First-principles data

According to DFT-PBEsol, TaAlLaNaO6 (space group F-43m, No. 216) has a cell volume V of 456.8 Å³, a number of formula units Z of 4 and a volume per atom of 11.42 Å³. At the HISS level, ScGaAl (space group Pmma) shows a volume of the unit cell (6 atoms) of 106.5 Å³. At the DFT-PBEsol level, Al3Ga2InN6 (space group Cm, No. 8) shows a cell volume V of 275.5 Å³, a number of formula units Z of 2 and a volume per atom of 11.48 Å³. At the r²SCANh level, Ra2Rb2S2O (space group Cm, No. 8) shows a unit cell volume of 538.2 Å³ and a number of atoms in the cell of 14. According to PET-MAD-S 1.6 (machine-learned potential), Al4CuW (space group Cmme, No. 67) has a unit cell volume (24 atoms) of 386.6 Å³ and a volume per atom of 16.11 Å³. At the DFT-r2SCAN level, Pt2SeS (space group Fmmm) shows a volume of the conventional unit cell of 644.7 Å³ and a number of atoms in the cell of 32. At the r²SCAN+U+rVV10 level, GeVI4 (space group C2/m, No. 12) shows a unit cell volume (Z = 2) of 409.9 Å³ and a volume per atom of 34.16 Å³. At the DFT-r2SCAN level, EuSO4 (europium(II) sulfate) (space group F-43m, No. 216) shows a conventional cell volume of 359.5 Å³ and a number of formula units Z of 4. At the PET-OMat-S (machine-learned potential) level, AlAu2Zr (space group P63/mmc, No. 194) shows a unit cell volume of 150.4 Å³, a number of formula units Z of 2 and a volume per atom of 18.80 Å³. According to DFT-r2SCAN, PdBaP2 (space group Cmcm, No. 63) has a volume of the conventional unit cell of 340.1 Å³ and a number of atoms in the cell of 16. According to DFT-r2SCAN, ScNaTe2 (space group P-3m1, No. 164) has a conventional cell volume (4 atoms) of 116.3 Å³. According to DFT-PBEsol, CoAl (cobalt aluminide) (space group P-3m1, No. 164) has a volume of the unit cell (Z = 3) of 76.87 Å³. At the PET-MAD-S 1.6 (machine-learned potential) level, MgSrSi4 (space group P6/mmm, No. 191) shows a unit-cell volume of 117.3 Å³, a number of formula units Z of 1 and a volume per atom of 19.55 Å³. At the r²SCAN+rVV10 level, Np3LiSb5 (space group P63/mcm, No. 193) shows a conventional cell volume (18 atoms) of 455.2 Å³. According to DFT-PBEsol, L12 Ni3Cu has a unit cell volume of 42.36 Å³ and a number of formula units Z of 1. At the r²SCAN+D3(BJ) level, AlInZn3O6 (space group R3m, No. 160) shows a unit cell volume (hexagonal axes, 33 atoms) of 374.0 Å³ and a volume per atom of 11.33 Å³. According to r²SCAN+D3(BJ)-ATM, MgGeP2 (magnesium germanium phosphide) (space group I-42d, No. 122) has a unit-cell volume (16 atoms) of 349.0 Å³. According to SevenNet-0 (machine-learned potential), Be2KBO3F2 (space group R-3c, No. 167) has a cell volume (hexagonal axes) of 664.1 Å³ and a number of formula units Z of 6. At the DFT-HSE06 level, TiCuLa2O6 (space group Pmc21, No. 26) shows a unit cell volume (40 atoms) of 498.0 Å³. At the DFT-HSE06 level, EuP2O4I (space group P4/mmm, No. 123) shows a unit cell volume of 116.7 Å³ and a number of formula units Z of 1. At the MEAM (force field) level, Co7FeMn2 (space group P1, No. 1) shows a unit cell volume of 112.5 Å³ and a number of formula units Z of 1. At the DFT-HSE06 level, RbCsGeCl4 (space group I4mm, No. 107) shows a unit-cell volume (14 atoms) of 471.0 Å³. According to r²SCAN+U, VO2 (vanadium dioxide) (space group Im-3m, No. 229) has a cell volume of 974.2 Å³ and a number of atoms in the cell of 36. According to DFT-r2SCAN, PdCs2Cl4F (space group Amm2, No. 38) has a unit-cell volume of 497.9 Å³ and a number of formula units Z of 2. According to r²SCAN+rVV10, Co3In2P4 (space group Pmc21) has a unit-cell volume (18 atoms) of 273.8 Å³. At the r²SCAN+D3(BJ) level, Sn5S2Se4Te4 (space group P3m1, No. 156) shows a unit cell volume of 419.2 Å³ and a number of formula units Z of 1. At the PET-OMAD-S (machine-learned potential) level, Al2Zn4Sc3 (space group C2/m, No. 12) shows a volume of the conventional unit cell (18 atoms) of 308.8 Å³. According to DFT-r2SCAN, MgHg2SSe2 (space group Cmc21) has a unit cell volume (Z = 4) of 650.7 Å³. At the PET-OMat-S (machine-learned potential) level, Ga13N2 (space group R-3m, No. 166) shows a unit cell volume (hexagonal axes, 45 atoms) of 921.5 Å³. According to DFT-PBEsol, SnPb2SeS2 (space group C2/c, No. 15) has a unit cell volume of 622.9 Å³, a number of atoms in the cell of 24 and a volume per atom of 25.96 Å³. According to DFT-PBEsol, Co2NiPt3 (space group P3m1) has a volume of the unit cell (Z = 1) of 78.52 Å³ and a volume per atom of 13.09 Å³. According to r²SCAN+rVV10, Sr3Pu2O7 (space group Cmc21) has a unit cell volume (Z = 4) of 780.0 Å³ and a volume per atom of 16.25 Å³.